formula  symmetry  system  functional  remark  result
orthorhombic Ba4 In1 O8 Sb1  Cmmm, orthorhombic  -  DFT-r2SCAN  -  electron Frohlich coupling 2.17; electron polaron binding 111 meV; electron polaron mass 0.63 m_e; mean longitudinal polar phonon 50 meV
monoclinic Cl1 I3 U1  C2/m, monoclinic  -  r²SCAN+rVV10  -  hole mass within layers 11 m_e; hole density of states mass 4.8 m_e; effective density of valence states at 300 K 2.6e+20 per cm³; distance to the next valence band of its spin 0.00 eV; distance to the valence top of the other spin 0.28 eV
monoclinic C1 Co1 Mn1 Si2 Y2  Cm, monoclinic  (001) surface, YSi termination above Mn  DFT-r2SCAN  -  work function 3.20 eV
BaAg2NpBr8  P-1  -  r²SCAN+U  -  calculated least direct gap 1.06 eV; calculated band gap with spin-orbit coupling 1.07 eV
orthorhombic GeS2  -  Ga-on-Ge substitution (Ga_{Ge}), under growth conditions most conducive to the defect, on the 8a site at (0, 0, 0)  r²SCAN+rVV10 with HSE06 band edges  further charges may be stable  formation energy with Fermi level at valence band top (charge 0) 1.04 eV; formation energy with Fermi level at valence band top (charge -1) 2.13 eV
monoclinic Cu2 S3 Si1  Cm, monoclinic  -  DFT (LDA)  doubtful: it includes the strain energy of another functional's geometry  formation energy -0.45 eV per atom
triclinic Fe1 O6 Sc2 Sn1  P1, triclinic  temperature: 300 K  r²SCAN+U  -  frequency below which heat is carried in 100 nm grains (50%) 91 cm-1; frequency below which heat is carried in 100 nm grains (90%) 229 cm-1
melt-quenched amorphous Si-Sc-O-N (cation ratio Si:Sc = 95:5, N/(N+O) = 0.12)  -  -  DFT-HSE06  a learned potential made the glass  calculated gap with tail states 5.337 eV
rhombohedral Cs10 Si4 Te3  R3m, rhombohedral  -  DFT-r2SCAN  -  density 3.68 g/cm³; energy above competing phases 27 meV/atom; cohesive energy 2.61 eV/atom
BaTeSe3  P21/m  -  r²SCAN+rVV10  -  energy above hull 35 meV/atom; cohesive energy 3.57 eV/atom; density 5.29 g/cm³; formation energy with spin-orbit coupling -0.994 eV/atom
scheelite-type YVO4  -  conduction electrons  r²SCAN + SOC  -  Seebeck coefficient at 600 K (doping 1e+18 per cm³) -820 μV/K; Seebeck coefficient at 600 K (doping 1e+19 per cm³) -622 μV/K; Seebeck coefficient at 600 K (doping 1e+20 per cm³) -424 μV/K; Seebeck coefficient at 600 K (doping 1e+21 per cm³) -233 μV/K
orthorhombic Co1 Ga1 Mg1  Imma, orthorhombic  -  DFT-r2SCAN  -  states at the Fermi level per eV per atom of its element (Co 3d) 0.69; states at the Fermi level per eV per atom of its element (Ga 4s) 0.032; states at the Fermi level per eV per atom of its element (Ga 4p) 0.26
tetragonal Ge1 Pt3 Sr1  I4mm, tetragonal  -  DFT-r2SCAN  -  states at Fermi level with spin-orbit coupling 0.25 per eV per atom
tetragonal Ca1 La2 Rh4 Sn3  P-4m2, tetragonal  -  DFT-r2SCAN  -  electrons per atom (filled shells, La 5d) 2.0; band centre from the Fermi level (filled shells, La 5d) -2.29 eV; electrons per atom (filled shells, La 4f) 0.2; band centre from the Fermi level (filled shells, La 4f) -1.67 eV; electrons per atom (filled shells, Rh 4d) 8.5; band centre from the Fermi level (filled shells, Rh 4d) -2.29 eV
hexagonal Cu1 La1 O2  P63/mmc, hexagonal  -  DFT-PBEsol  -  elastic constant C44 9.97 GPa; highest zone-centre vibration of the computed cell 712.3 cm⁻¹; Poisson's ratio (Hill average) 0.390
triclinic Br2 Pd1 Se6  P-1, triclinic  Te-on-Br substitution (Te_{Br}), site fraction 1/6  DFT (LDA)  doubtful: it includes the strain energy of another functional's geometry  substitution energy 1.10 eV
rhombohedral Fe3 Nb1 Ni2 O24 P6  R3, rhombohedral  -  r²SCAN+U  -  mean Bader charge (Ni) 1.46 e; mean Bader charge (Fe) 2.07 e; mean Bader charge (Nb) 2.98 e; mean Bader charge (P) 3.90 e; mean Bader charge (O) -1.48 e
ML InSe/Cu (110) interface  -  -  r²SCAN+rVV10 with HSE06 band edges  this method failed a lab check: a barrier's change between two contacts, against spectra  electron barrier 0.143 eV; hole barrier 2.269 eV
rhombohedral Se2 Te1  R-3m, rhombohedral  F-on-Se substitution (F_{Se}), growth conditions giving the lowest defect formation energy  r²SCAN+rVV10 with HSE06 band edges  -  formation energy with Fermi level at valence band top (charge +1) 0.15 eV; formation energy with Fermi level at valence band top (charge 0) 0.56 eV; formation energy with Fermi level at valence band top (charge -1) 1.36 eV
hexagonal Cs1 S2 Sm1  P63/mmc, hexagonal  -  r²SCAN+rVV10  -  quadrupole coupling size (S) 0.070 MHz; highest NQR line (S) 0.035 MHz
orthorhombic Be1 Mo1 Si1  Fdd2, orthorhombic  (010) surface  DFT-PBEsol  -  surface energy 2.27 J/m²
BaMgB2O5  C2  -  DFT-r2SCAN  -  elastic constant (C11) 143 GPa; elastic constant (C12) 28.9 GPa; elastic constant (C13) 53.2 GPa; elastic constant (C22) 174 GPa; elastic constant (C23) 28.8 GPa; elastic constant (C33) 57.3 GPa
ZnGaVO4  C2/m  -  r²SCAN+U  -  calculated band gap 1.25 eV
PdGa/c-BN (001) contact  -  -  DFT-r2SCAN  -  interface energy 4.67 J/m²
triclinic Co2 Ni2 Pt7  P-1, triclinic  -  DFT-r2SCAN  -  field gradient's asymmetry (Co) 1; quadrupole coupling size (Co) 30.5 MHz; highest NQR line (Co) 5.83 MHz; field gradient Vzz (Ni) 2.90 ×10²¹ V/m²; field gradient's asymmetry (Ni) 0.37
Mg2ZnF6  Pnnm  at 600 K  DFT-r2SCAN  -  frequency below which heat is carried (50%) 70 cm-1; frequency below which heat is carried (90%) 236 cm-1
elpasolite Cs2KFeF6  -  -  r²SCAN + SOC  -  orbital moments (spins along a, Fe) 0.009 μB
tetragonal Ga4 Pd3 Pt1 Sr2  P-4m2, tetragonal  -  DFT-r2SCAN  -  volume 19.9 Å³ per atom
tetragonal Cd1 F2 I2 K2  I4/mmm, tetragonal  -  r²SCAN+rVV10 shifted to the HSE06 gap  -  refractive index at long wavelengths 1.81; electronic permittivity 3.28; refractive index at 589 nm 1.85; birefringence at long wavelengths 0.151; birefringence at 589 nm 0.178; Abbe number 26
Sb on β-Ga2O3(-201)  -  -  DFT-r2SCAN  -  interface energy 1.12 J/m²
ordered zinc blende In0.5Ga0.5As  P-4m2, tetragonal  diffusion of interstitial Na, +1 charge state  DFT-r2SCAN  -  migration barrier (within the (0 0 1) plane) 0.81 eV; upper bound on the migration barrier (in all three dimensions) 0.95 eV
tetragonal Cd4 F6 O1  P42/nmc, tetragonal  hole-type charge carriers  HSE06 + SOC  The holes are so heavy that they may hop rather than move in bands, which the calculation assumes  highest power factor over relaxation time (300 K) 14 ×10¹⁰ W/(m K² s); highest power factor over relaxation time (600 K) 14 ×10¹⁰ W/(m K² s); highest power factor over relaxation time (900 K) 12 ×10¹⁰ W/(m K² s)